First-principles data

1. La3BS6 (Cmc2_1, #36): r2SCAN root-mean-square displacement of La along one axis at 298 K 0.096 Å, root-mean-square displacement of B along one axis at 298 K 0.095 Å, root-mean-square displacement of S along one axis at 298 K 0.100 Å
2. IrO2 (Pa-3, #205): r2SCAN root-mean-square displacement of Ir along one axis at 298 K 0.040 Å, root-mean-square displacement of O along one axis at 298 K 0.057 Å